Calculated properties

Q: What does MACE-MPA-0 (machine-learned potential) give for monoclinic barium strontium magnesium sulfide Ba2SrMgS4 in P2/m, #10?
A: The bulk modulus B0 is 47 GPa.

Q: What does r2SCAN give for orthorhombic CaNiGeSi in Cmcm, #63?
A: The bulk modulus B0 is 94 GPa.

Q: What does r2SCAN give for orthorhombic Rh-Ga compound Rh2Ga in Pnma, #62?
A: The bulk modulus B0 is 226 GPa.

Task: estimate the PET-OMAD-S (machine-learned potential) result for monoclinic HfSnGe2O8 in C2/m, #12.
Answer: bulk modulus B0 214 GPa

Q: What does r2SCAN give for Y2Au2Zn15 in R-3m?
A: The bulk modulus B0 is 100 GPa.

Q: What does r2SCAN give for orthorhombic Ti-Mo-Pd compound Ti3MoPd in Cmcm, #63?
A: The bulk modulus B0 is 163 GPa.

Task: estimate the r2SCAN result for rhombohedral bismuth magnesium hafnium oxide Bi2MgHfO6 in R3, #146.
Answer: bulk modulus B0 87 GPa

Task: estimate the MACE-MPA-0+D3(BJ) (machine-learned potential) result for rhombohedral strontium calcium scandium oxide SrCa2Sc4O9 in R32, #155.
Answer: bulk modulus B0 131 GPa

Q: What does GFN1-xTB (tight binding) give for orthorhombic Ga5N4P in Imm2, #44?
A: The bulk modulus B0 is 85 GPa.

Task: estimate the r2SCAN result for tetragonal Ba-Mg-Zn compound Ba5Mg4Zn in P4/mmm, #123.
Answer: bulk modulus B0 18 GPa

Task: estimate the PBEsol result for tetragonal titanium molybdenum antimonide Ti2MoSb in P4/mmm, #123.
Answer: bulk modulus B0 158 GPa

Q: What does r2SCAN give for tetragonal strontium platinum arsenide SrPt3As in P4mm, #99?
A: The bulk modulus B0 is 131 GPa.